DFT results

Within PBEsol, Ca₈N₂Sb₂TeSe in Amm2 is found to have a CBM effective mass of 0.30 m₀.
Hf₃Ni₄Ge₂As₂ in Immm (nonmagnetic calculation) was studied in r²SCAN+rVV10, where its theoretical Eg equals 0.0 eV.
Within r²SCAN+rVV10, ZrF4 in I41/amd is found to have a net magnetic moment μ of 0.0 μB per atom.
Within r²SCAN, CaMg2Au2Al2 in R-3m is found to have a Fermi-level DOS projected onto Ca 3d orbitals (per eV per Ca atom) of 0.42, a Fermi-level DOS projected onto Au 5d orbitals (per eV per Au atom) of 0.064 and a Fermi-level DOS projected onto Al 3p orbitals (per eV per Al atom) of 0.57.
Within r²SCAN, ZrTaIr2 in Amm2 is found to have an average Bader volume of Zr of 12.3 Å^3, an average Bader volume of Ta of 13.6 Å^3 and an average Bader volume of Ir of 21.6 Å^3.
Zr₂PdSb₃ in P4̄m2 was studied in r²SCAN (remark: metallic, and in good metals electrons carry most of the heat), where its electronic thermal conductivity from the Wiedemann–Franz law at 300 K equals 19 W/(m·K), its Pugh ratio (K/G) equals 2.78, its compressional wave velocity equals 4.42 km s⁻¹, its transverse elastic wave velocity vt equals 2.18 km s⁻¹, its Debye sound velocity vD equals 2.45 km s⁻¹, its Debye temperature (ΘD) equals 258 K and its minimum lattice contribution to the thermal conductivity equals 0.61 W/(m·K).
Within HSE06, Cs₂TiF₄Cl₂ in C2/m is found to have a theoretical smallest valence-to-conduction band gap at the same k-point of 5.001 eV.
Within MS2, Cu4O3 in I41/amd (remark: in its own antiferromagnetic order) is found to have a net magnetic moment μ of 0.0 μB per atom.
Within r²SCAN, the (201) facet of Mo₃B₂ in P4/mbm (B-terminated, with Mo beneath) is found to have a surface relaxation Δz of the outer B atoms (relative to the slab center, outward positive) of -0.11 Å.
germanium selenide/indium monoselenide bilayer was studied in r²SCAN+rVV10, where its Eb equals 16.00 meV/Å², its d_int equals 3.336 Å and its interface dipole energy equals 0.017 eV.
F substituting for Se in BiCoSe in P2₁3 (in the growth regime where the defect forms most readily) was studied in r²SCAN with HSE06 band edges, where its defect formation energy E^f for a mid-gap Fermi level equals 1.81 eV.
Within r²SCAN, SrMgSbF in P4/nmm is found to have a F_vib including zero-point energy at 50 K of 30 meV/atom, a F_vib including zero-point energy at 100 K of 26 meV/atom, a F_vib including zero-point energy at 200 K of 6 meV/atom, a F_vib including zero-point energy at 298 K of -24 meV/atom, a F_vib including zero-point energy at 600 K of -161 meV/atom and a F_vib including zero-point energy at 1000 K of -402 meV/atom.
Within r²SCAN+rVV10 shifted to the HSE06 gap, Rb₂RuCl₂F₄ in C2/m is found to have a theoretical energy difference ΔE (absorption onset minus band gap) of 0.08 eV, an energy at which direct absorption first reaches 10 per micrometre of 4.41 eV, an optical absorption coefficient for vertical transitions at a wavelength of 589 nm of 0.00 per μm and an ideal PCE at 0.5 μm absorber thickness (direct transitions only) of 6.1 %.
The (112̄4) facet of LiAgTiF₆ in P3̄1c was studied in r²SCAN, where its γ_surf equals 0.3 J/m^2.
chalcopyrite ZnGeAs₂ (-3% strain along the [100] axis, no transverse cell relaxation) was studied in PBEsol, where its lowest optical phonon frequency at Γ (imaginary shown as negative) equals 62.29 cm^-1.
C₁₆H₁₆ClNO₂S in P1̄ was studied in r²SCAN+rVV10 shifted to the HSE06 gap, where its energy at which direct absorption first reaches 1 per micrometre equals 3.89 eV, its theoretical energy difference ΔE (absorption onset minus band gap) equals 0.03 eV, its energy at which direct absorption first reaches 10 per micrometre equals 3.93 eV, its optical absorption coefficient for vertical transitions at a wavelength of 589 nm equals 0.00 per μm and its ideal PCE at 0.5 μm absorber thickness (direct transitions only) equals 0.1 %.
AgInTeSe in Cc was studied in r²SCAN+rVV10 and r²SCAN (remark: signs depend on the cell's orientation), where its e11 coefficient equals -0.01 C m⁻², its e12 coefficient equals 0.06 C m⁻², its e13 coefficient equals 0.04 C m⁻², its e15 coefficient equals -0.19 C m⁻², its e24 coefficient equals 0.19 C m⁻² and its e26 coefficient equals 0.02 C m⁻².
Within r²SCAN, the (0001) facet of RbAu₅ in P6/mmm (terminated by a half layer of RbAu₂, with 3 Au beneath) is found to have a surface relaxation Δz of the outer Rb atoms (relative to the slab center, outward positive) of -0.02 Å and a surface relaxation Δz of the outer Au atoms (relative to the slab center, outward positive) of -0.09 Å.
crystalline titanium nitride on top of amorphous alumina, with 4.5 interfacial O atoms per nm² was studied in r²SCAN with HSE06 band edges (remark: a learned potential made the glass; doubtful), where its p-SBH equals 2.882 eV.
VFeAu in I4mm was studied in r²SCAN + SOC, where its m_orb(Au) for M ∥ a equals -0.009 μ_B.
Within r²SCAN, Sc₂MgZr in R3m is found to have a spectral reflectance R(λ) at 450 nm of 49 %, a spectral reflectance R(λ) at 550 nm of 56 %, a spectral reflectance R(λ) at 633 nm of 66 % and a spectral reflectance R(λ) at 650 nm of 65 %.
Na₃Sr₂TcO₆ in C2/m was studied in r²SCAN, where its spacing between the uppermost valence band and the next one of like spin equals 0.00 eV.
Within PBEsol, FrKI₂ in R3̄m (under biaxial strain of -1.5% in the (0001) plane) is found to have a lowest optical phonon frequency at Γ (imaginary shown as negative) of 46.09 cm^-1, a direction-averaged optical dielectric constant of 3.020, a long-wavelength refractive index n∞ averaged over polarisation directions of 1.738 and an optical anisotropy Δn (ne − no) of 0.023.
Free carriers (electrons) in Sr(BrO₃)₂·H₂O in C2/c was studied in HSE06 + SOC, where its maximum PF/τ at 300 K equals 14 ×10¹⁰ W/(m K² s), its maximum PF/τ at 600 K equals 28 ×10¹⁰ W/(m K² s) and its maximum PF/τ at 900 K equals 36 ×10¹⁰ W/(m K² s).